First-principles data

r²SCAN gives HfV4W (F-43m) a net spin moment (with spin-orbit coupling) of 0.21 μB per formula unit.

r²SCAN predicts that Sr3TeO6 (R-3) has a formation energy of -2.5 eV per atom.

r²SCAN+rVV10 gives KMo3Te3 (P6_3/m) a mean Bader charge (K) of 0.80 e, a mean Bader charge (Mo) of 0.48 e and a mean Bader charge (Te) of -0.74 e.

r²SCAN predicts that MgAuAl4Ge2 (R-3m) has a colour CIELAB (L*) of 73, a colour CIELAB (a*) of -2, a colour CIELAB (b*) of -5 and a colour CIELAB (C*) of 5.

HSE gives a pair made of a magnesium-on-silicon substitution and a phosphorus-on-silicon substitution in beta-Si3N4 a net spin moment (charge +1) of 2 μB, a net spin moment (charge 0) of 1 μB, a net spin moment (charge -1) of 0 μB and a net spin moment (charge -3) of 0 μB.

HSE predicts that Mn2VSbO6 (P2_1/c) has a calculated least direct gap of 3.18 eV and a calculated band gap with spin-orbit coupling of 3.13 eV.

r²SCAN+rVV10 gives TiC(100)/monolayer GeSe (remark: the sheet didn't stay whole) a unrelaxed work of separation of 0.847 J/m², a spacing of 2.85 Å, a work function of the contact of 4.64 eV and a change of vacuum level on adding the sheet of 0.362 eV.

r²SCAN gives the (100) face of CeOs4B4 (P4_2/n) (B-terminated, with B and Os beneath) a moment within spheres of topmost atoms (Ce) of 0.83 μB.

HSE06+BSE predicts that Zn2MgWO6 (P2_1/c) has a binding energy of the lowest direct exciton of 1.076 eV, an energy of the lowest bright exciton of 3.559 eV, an onset of strong absorption (10 per μm) of 3.564 eV, a reflectance at 589 nm of 16.54 % and a refractive index at 589 nm of 2.371.

r²SCAN+rVV10 predicts that Ba2ZnCoO2Te2 (P3m1) has a nearest neighbours (Co–O) of 1.84 Å, a nearest neighbours (Zn–O) of 1.88 Å, a nearest neighbours (Ba–O) of 2.58 Å, a nearest neighbours (Co–Te) of 2.65 Å and a nearest neighbours (Zn–Te) of 2.69 Å.

r²SCAN gives the (100) face of Zn4P6ON12 (I-43m) (terminated by half a layer of P, with 2 Zn beneath) a filled surface states above valence top of 1.18 eV, an empty surface states below conduction bottom of 1.43 eV and a tensile surface stress averaged over directions of 3.9 N/m.

r²SCAN predicts that LaMg6Zn6 (Immm) has a plasma energy (a) of 6.1 eV, a plasma energy (b) of 4.4 eV and a plasma energy (c) of 3.8 eV.

r²SCAN predicts that La3Pt2Ag2Ge4 (Immm) has a formation energy of -0.9 eV per atom.

r²SCAN+rVV10 predicts that Tl2ReCl5F (I4mm) has an energy above hull of 20 meV/atom, a cohesive energy of 3.56 eV/atom, a density of 5.89 g/cm³ and a formation energy with spin-orbit coupling of -1.272 eV/atom.

r²SCAN gives Tm3Ru2Ge3 (Cmcm) a unscreened plasma energy of free electrons of 2.27 eV, a least unscreened plasma energy over polarisations of 1.81 eV, a lowest plasmon of 17.27 eV, a sunlight absorbed by an opaque piece of 51 %, a daylight through a 10 nm film of 31 % and a width of hyperbolic range of 0.00 eV.

HSE06 + spin-orbit coupling predicts that mobile holes (h⁺) in Sr2AgO2F (R-3m) has a Seebeck coefficient at 600 K (doping 1e+18 per cm³) of 807 μV/K, a Seebeck coefficient at 600 K (doping 1e+19 per cm³) of 608 μV/K, a Seebeck coefficient at 600 K (doping 1e+20 per cm³) of 410 μV/K and a Seebeck coefficient at 600 K (doping 1e+21 per cm³) of 207 μV/K.

SevenNet-0 (machine-learned potential) predicts that a neutral In-on-La antisite in La2Pd4InAl3 (C222) (30-atom cell, from the pure elements) (remark: doubtful: it relaxed to a cell whose proportions differ from the given one's by over 8%) has a formation energy of 1.9 eV.

optB88-vdW predicts that Lu2ScInO (P4/mmm) (on the lattice of Y2ScInO) has a density of states within about 0.2 eV of the Fermi level of 0.802 states/eV per atom.

r²SCAN gives Pu4MoO10 (R-3m) a calculated least direct gap of 0.55 eV.

r²SCAN gives La4Pt5Au2 (P2/m) an absorption of a small sphere in water (400 to 700 nm) of 15 μm²/μm³ and an absorption of a small sphere in water (700 to 1350 nm) of 7.9 μm²/μm³.

r²SCAN predicts that Y5Sc (P-62m) has a plasma frequency of 2.54 eV, a rms Fermi velocity of 3.30 ×10⁵ m/s, a resistivity times mean free path of 26.4 ×10⁻¹⁶ Ω m², a lowest plasma frequency of 2.00 eV, a highest plasma frequency of 3.37 eV and a resistivity times mean free path along best axis of 15.4 ×10⁻¹⁶ Ω m².

r²SCAN+rVV10 predicts that a gold-on-platinum substitution in TiIrPt2 (P4/mmm) (1 in 16) has a substitution energy of 1.1 eV.

r²SCAN with HSE06 band edges gives a manganese-on-lithium substitution in β-Li3TaO4 (C2/c) (site 8f at 0.18 0.38 0.36) a zero phonon line (electron capture at charge +2) of 3.23 eV, a relaxation energy (electron capture at charge +2) of 1.72 eV, a mean phonon energy (electron capture at charge +2) of 65 meV, a lower bound on the Huang Rhys factor (electron capture at charge +2) of 26.3, a classical barrier to nonradiative capture (electron capture at charge +2) of 0.33 eV and an emission peak if radiative (electron capture at charge +2) of 1.51 eV.

r²SCAN+rVV10 predicts that Nb2VTe4Se2 (P3m1) has a volume of 26 Å³ per atom.